Simulation summary

r²SCAN+rVV10 run on Pm-3m Pd3Sn(100) on P-4m2 InGaAs2(100) [zincblende (110)] (remark: this method failed a lab check: work of separation) finished: work of separation = 2.36 J/m²
r²SCAN+rVV10 run on hexagonal tungsten mononitride (10-10)/orthorhombic Ag3Sn(001) finished: work of separation = 1.06 J/m², shortest distance across = 2.19 Å, contact potential = 0.882 eV
r²SCAN+rVV10 run on Y(0001) on MoB(110) (α-MoB structure) finished: work of separation = 3.42 J/m², work of adhesion (at most twice the metal's surface energy) = 2.42 J/m², contact angle = 0 degrees, spacing = 1.98 Å
r²SCAN+rVV10 run on tetragonal dimolybdenum nitride (100)/rhombohedral titanium(III) oxide (0001) finished: work of separation = 2.14 J/m², shortest distance across = 2.02 Å, contact potential = 0.56 eV
r²SCAN+rVV10 run on cubic gallium nitride (110)/tetragonal hafnium silicate (101) finished: work of separation = 1.64 J/m², shortest distance across = 2.19 Å, interface dipole = 1.56 eV
r²SCAN+rVV10 run on P4/nmm ZrSiSe(001) on Fd-3m TiW(100) [bcc (100)] finished: work of separation = 1.80 J/m², shortest distance across = 2.44 Å, contact potential = 1.10 eV
r²SCAN+rVV10 run on tetragonal germanium dioxide (110)/hexagonal tungsten disulfide (0001) finished: work of separation = 0.34 J/m², shortest distance across = 2.98 Å, interface dipole = 0.05 eV
r²SCAN+rVV10 run on monoclinic Ta2Se3(10-1)/cubic V3Sn(110) finished: work of separation = 2.72 J/m², shortest distance across = 2.36 Å, contact potential = 0.75 eV
r²SCAN+rVV10 run on Im-3m Li(100) on Fm-3m Yb(100) finished: work of separation = 0.840 J/m², shortest distance across = 3.34 Å
r²SCAN+rVV10 run on orthorhombic Pd2B(010)/tetragonal Cu2CdGeTe4(001) (remark: this method failed a lab check: work of separation) finished: work of separation = 1.30 J/m²
r²SCAN+rVV10 run on orthorhombic Sr3Sn2O7(100)/tetragonal lead titanate (100) finished: work of separation = 2.95 J/m², shortest distance across = 1.92 Å, interface dipole = -2.21 eV
r²SCAN+rVV10 run on nickel monoaluminide (110) on hafnium nitride (110) finished: work of separation = 3.05 J/m², work of adhesion (at most twice the metal's surface energy) = 3.05 J/m², spacing = 2.22 Å
r²SCAN+rVV10 run on lanthanum(111) on dimolybdenum nitride (101) (remark: this method failed its lab check) finished: work of separation = 3.45 J/m², work of adhesion (at most twice the metal's surface energy) = 1.70 J/m², contact angle = 0 degrees
r²SCAN+rVV10 run on I4/mmm WSi2(110) on Cc Ga2Se3(010) (remark: this method failed a lab check: work of separation) finished: work of separation = 1.19 J/m²
r²SCAN+rVV10 run on cubic YZn(100)/cubic zinc sulfide (100) (remark: this method failed a lab check: work of separation) finished: work of separation = 2.72 J/m²
r²SCAN+rVV10 run on cubic lead fluoride (111)/monoclinic hafnium trisulfide (001), coincidence cell 2 finished: work of separation = 0.327 J/m², shortest distance across = 3.20 Å, interface dipole = 0.379 eV
r²SCAN+rVV10 run on F-43m GaAs(110) on R-3c AlF3(10-14) finished: work of separation = 0.57 J/m², shortest distance across = 2.06 Å, interface dipole = -1.57 eV
r²SCAN+rVV10 run on rhombohedral arsenic(0001)/hexagonal tungsten disulfide (0001), coincidence cell 2 (remark: this method failed a lab check: work of separation) finished: work of separation = 0.283 J/m²
r²SCAN+rVV10 run on cubic calcium(111)/indium monoselenide (0001) (P6_3/mmc) (remark: this method failed a lab check: work of separation) finished: work of separation = 1.92 J/m²
r²SCAN+rVV10 run on tetragonal hafnium oxide (100)/trigonal strontium metaantimonate (10-12) finished: work of separation = 1.99 J/m², shortest distance across = 1.95 Å, interface dipole = -0.53 eV
r²SCAN+rVV10 run on Pnma BaCO3(001) on P63/m Ba4Ta2O9(0001) finished: work of separation = 1.21 J/m², shortest distance across = 2.57 Å, interface dipole = 0.06 eV
r²SCAN+rVV10 run on F-43m CdTe(110) on Cc Cu2GeSe3(010) finished: work of separation = 0.298 J/m², shortest distance across = 2.60 Å, interface dipole = -0.0302 eV
r²SCAN+rVV10 run on P63/mmc Cd(0001) on P63/mmc Ti(0001) finished: work of separation = 2.68 J/m², shortest distance across = 3.00 Å, contact potential = -0.768 eV
r²SCAN+rVV10 run on hafnium oxide (210) (Pca2_1)/rhombohedral indium fluoride (01-12) finished: work of separation = 1.48 J/m², shortest distance across = 2.03 Å, interface dipole = 0.06 eV
r²SCAN+rVV10 run on cubic yttrium nitride (100)/tetragonal tribarium silicate (001) finished: work of separation = 0.858 J/m², shortest distance across = 2.14 Å, interface dipole = 2.14 eV
r²SCAN+rVV10 run on rhombohedral cesium oxide (0001)/cubic germanium(111) finished: work of separation = 0.712 J/m², shortest distance across = 3.85 Å, interface dipole = -2.99 eV
r²SCAN+rVV10 run on cubic indium phosphide (110)/cubic cadmium telluride (110) finished: work of separation = 0.495 J/m², shortest distance across = 2.49 Å, interface dipole = 0.156 eV
r²SCAN+rVV10 run on tetragonal NbPd3(112)/hexagonal tantalum disilicide (0001) finished: work of separation = 4.38 J/m², shortest distance across = 2.47 Å, contact potential = 0.67 eV
r²SCAN+rVV10 run on Fm-3m ErSb(100) on P-3m1 ZrS2(0001) (remark: this method failed a lab check: work of separation) finished: work of separation = 0.53 J/m²
r²SCAN+rVV10 run on orthorhombic zirconium disilicide (001)/rhombohedral SrSn2As2(0001), coincidence cell 2 finished: work of separation = 0.828 J/m², shortest distance across = 2.59 Å, contact potential = 0.660 eV
r²SCAN+rVV10 run on cubic potassium(110)/tetragonal platinum manganese (110) finished: work of separation = 1.10 J/m², shortest distance across = 3.08 Å, contact potential = -2.13 eV
r²SCAN+rVV10 run on tetragonal TaRu(101)/monoclinic Ta2Te3(20-1) finished: work of separation = 1.29 J/m², shortest distance across = 2.70 Å, contact potential = -0.186 eV